Formula & Symmetry & Functional & Result \\
\hline
tetragonal MgZnInAl$_{2}$ & I4mm & r2SCAN+SOC & unit cell volume 200.2 Å³; number of atoms in the cell 10; volume per atom 20.02 Å³ \\
monoclinic Cd$_{3}$Se$_{2}$Te & Cc & DFT (PBEsol) & volume of the conventional unit cell (24 atoms) 720.2 Å³ \\
triclinic PdHf$_{2}$O$_{5}$ & P1 & DFT (r2SCAN) & unit cell volume (Z = 9) 868.3 Å³ \\
monoclinic PbNbO$_{3}$F & P2$_{1}$/c & r2SCAN+rVV10 & volume of the conventional unit cell (24 atoms) 334.8 Å³ \\
rhombohedral K$_{4}$CdAs$_{2}$ & R$\bar{3}$m & HISS & unit-cell volume (hexagonal axes) 816.4 Å³; number of formula units Z 3 \\
ScBi2FeO6 & R-3 & DFT (PBEsol) & cell volume (hexagonal axes) 389.4 Å³; number of atoms in the cell 30 \\
monoclinic Ac$_{2}$MnPdO$_{6}$ & C2/m & r2SCAN+U & cell volume (20 atoms) 261.6 Å³ \\
rhombohedral K$_{2}$Ca(CO$_{3}$)$_{2}$ & R$\bar{3}$m & BLYP & volume of the conventional unit cell (hexagonal axes) 490.7 Å³; number of formula units Z 3 \\